| crystal | symmetry | theory | absorption cross section per particle volume (C_abs/V) for a small sphere immersed in water, 400 to 700 nm [μm²/μm³] | absorption cross section per particle volume (C_abs/V) for a small sphere immersed in water, 700 to 1350 nm [μm²/μm³] |
|---|---|---|---|---|
| InLaMg2 | P4/mmm, No. 123 | r2SCAN | 24 | 5.4 |
| ordered Hf0.5Zr0.5Rh | Cmcm, No. 63 | r2SCAN | 14 | 4.7 |
| La2RhSi3 | P6/mmm | r2SCAN | 14 | 5.7 |
| ZrMoSb4 | Cm | r2SCAN | 8.5 | 2.6 |